DFT results

tetragonal Eu2SiO3Cl2 [I4/m] | r²SCAN | rms atomic displacement of europium per Cartesian direction at 298 K 0.103 Å | rms atomic displacement of silicon per Cartesian direction at 298 K 0.077 Å | rms atomic displacement of oxygen per Cartesian direction at 298 K 0.099 Å | rms atomic displacement of chlorine per Cartesian direction at 298 K 0.150 Å
triclinic MgCoO3 [P-1] | r²SCAN+U | magnetic moment 0.00 μB/atom
TeS [P1], electrons | HSE06+SOC | S at carrier concentration 1e+18 cm⁻³ and T = 900 K -625 uV/K | S at carrier concentration 1e+19 cm⁻³ and T = 900 K -430 uV/K | S at carrier concentration 1e+20 cm⁻³ and T = 900 K -248 uV/K | S at carrier concentration 1e+21 cm⁻³ and T = 900 K -132 uV/K
rhombohedral ZrTi4Se8 [R-3m] | r²SCAN | Fermi-level density of states 0.49 per eV per atom
hexagonal Mn3Ni3As2P [P-62m] | r²SCAN | electric field gradient V_zz at Mn 1.76 ×10²¹ V/m² | electric field gradient asymmetry η at the manganese nucleus 0.92 | magnitude of the Mn quadrupole coupling constant 14.1 MHz | highest zero-field quadrupole resonance frequency of the Mn nuclei 3.77 MHz | electric field gradient V_zz at Ni 1.13 ×10²¹ V/m² | electric field gradient asymmetry η at the nickel nucleus 0.75
orthorhombic LaPdGa(101) [Pnma], La-terminated, with Pd, La and Ga beneath | r²SCAN | isotropic surface stress f (tensile positive) 1.2 N/m
orthorhombic calcium disulfide (CaS2) [Immm] | LC-ωPBE | cell volume per atom 23.4 Å³ per atom
cubic strontium hexafluorogermanate (SrGeF6) [Fm-3m] | GGA-PBEsol | VRH Poisson's ratio 0.330